Computed values

Q: What does r2SCAN give for Be2B2O5 (space group Imm2)?
A: The conventional cell volume (Z = 2) is 127.1 Å³.

Task: estimate the PBE+U result for ZnCo2Cr3O8 (space group R-3m).
Answer: volume of the unit cell (hexagonal axes) 453.6 Å³ and number of formula units Z 3

Q: What does rVV10 give for AgH4MoNS4 (space group I-4)?
A: The cell volume is 366.4 Å³ and the number of atoms in the cell is 22.

Q: What does PBE give for FeCr9B6 (space group I4/m)?
A: The unit cell volume (Z = 2) is 291.2 Å³.

Q: What does LDA give for ZnHgCdS3 (space group P3m1)?
A: The cell volume V is 135.1 Å³, the number of atoms in the cell is 6 and the volume per atom is 22.52 Å³.

Task: estimate the SevenNet-l3i5 (machine-learned potential) result for Sn2GePb5 (space group P3m1) (remark: doubtful: it relaxed to a cell whose proportions differ from the given one's by over 8%).
Answer: unit cell volume 637.8 Å³, number of atoms in the cell 16 and volume per atom 39.86 Å³

Task: estimate the LDA result for CuCaGe (space group P63/mmc) (remark: doubtful: it relaxed to a cell whose proportions differ from the given one's by over 8%).
Answer: unit-cell volume (6 atoms) 117.3 Å³

Task: estimate the r2SCAN result for Cu2Mg (space group P6/mmm).
Answer: unit cell volume 42.11 Å³, number of atoms in the cell 3 and volume per atom 14.04 Å³

Q: What does GFN1-xTB (tight binding) give for SnGe2CSi8 (space group Cm)?
A: The conventional cell volume (24 atoms) is 496.4 Å³.

Q: What does HSE06 give for wurtzite magnesium monosulfide (space group P63mc)?
A: The unit cell volume (4 atoms) is 90.54 Å³.

Task: estimate the LDA result for SnCd2S3 (space group P-3m1).
Answer: unit cell volume 121.5 Å³ and number of atoms in the cell 6

Q: What does HSE06 give for Cs2MoO2S2 (space group C2/c)?
A: The unit cell volume (Z = 4) is 854.5 Å³ and the volume per atom is 30.52 Å³.

Task: estimate the r2SCAN result for Au5Cu4Mn (space group P4/mmm).
Answer: volume of the conventional unit cell 149.0 Å³ and number of atoms in the cell 10

Q: What does r2SCAN-L give for BaCa2Ag3O6 (space group C2/m)?
A: The unit cell volume (Z = 2) is 352.7 Å³.

Task: estimate the r2SCAN0 result for RbAlF4 (space group P4/mbm).
Answer: cell volume 161.4 Å³ and number of atoms in the cell 12

Q: What does LDA give for Mg2CdO3 (space group P-3m1)?
A: The unit cell volume (Z = 1) is 62.56 Å³.

Q: What does MACE-MPA-0 (machine-learned potential) give for Zn3CdS4 (space group P-43m)?
A: The volume of the conventional unit cell is 172.8 Å³, the number of atoms in the cell is 8 and the volume per atom is 21.60 Å³.

Q: What does r2SCAN+U give for NaFeO2 (space group C2221)?
A: The unit cell volume is 513.9 Å³ and the number of formula units Z is 8.

Q: What does SevenNet-0 (machine-learned potential) give for Zr2Ag2Tl3Sn (space group Fmmm)?
A: The volume of the unit cell (Z = 4) is 727.3 Å³.

Q: What does PET-OMat-S+D3(BJ) (machine-learned potential) give for ZnAl2O4 spinel (space group Fd-3m)?
A: The unit cell volume (56 atoms) is 536.3 Å³.

Q: What does Stillinger-Weber (force field) give for Zn4CdSe4Te (space group Cm)?
A: The volume of the conventional unit cell (20 atoms) is 497.8 Å³ and the volume per atom is 24.89 Å³.

Q: What does HSE06+D3 give for BiNaO2 (space group Pm)?
A: The conventional cell volume (Z = 1) is 58.28 Å³ and the volume per atom is 14.57 Å³.

Q: What does r2SCAN give for AuSnSe (space group P213)?
A: The conventional cell volume (Z = 4) is 285.0 Å³.

Q: What does PBEsol give for In3PdIrHf3 (space group P-6)?
A: The unit-cell volume (8 atoms) is 155.7 Å³.

Q: What does optB86b-vdW give for GaZn2Zr (space group P4/mmm)?
A: The volume of the unit cell (4 atoms) is 65.75 Å³.

Q: What does PET-OMat-S (machine-learned potential) give for PbSn2Si3C4Ge2 (space group P1)?
A: The unit cell volume (12 atoms) is 206.6 Å³.

Q: What does PET-OMat-S (machine-learned potential) give for MnCo2Al3 (space group P4/mmm)?
A: The unit cell volume is 72.39 Å³ and the number of atoms in the cell is 6.

Q: What does PBEsol give for Al4Sr (space group I4/mmm)?
A: The volume of the conventional unit cell is 217.6 Å³ and the number of formula units Z is 2.

Task: estimate the r2SCANh result for BiLuBa2O6 (space group R-3).
Answer: unit cell volume (hexagonal axes) 461.1 Å³ and number of formula units Z 3

Q: What does EAM (force field) give for titanium monoaluminide (space group P-6m2)?
A: The unit cell volume is 33.16 Å³ and the number of atoms in the cell is 2.

Q: What does PBEsol give for BiAuCs2 (space group Cmcm)?
A: The conventional cell volume is 675.7 Å³ and the number of formula units Z is 4.

Q: What does r2SCAN give for Sn2Pd2LuLaLi2 (space group P-4m2)?
A: The volume of the unit cell is 157.6 Å³ and the number of atoms in the cell is 8.